r2SCAN meta-GGA gives CsMgO4V (space group P21/m) a principal component of the electric field gradient at the cesium site of -8.19 ×10²¹ V/m², an electric field gradient asymmetry η at the cesium nucleus of 0.98, an abs(CQ) for Cs of 0.680 MHz, a highest Cs NQR frequency of 0.131 MHz, a principal component of the electric field gradient at the magnesium site of 1.49 ×10²¹ V/m² and an electric field gradient asymmetry η at the magnesium nucleus of 0.42.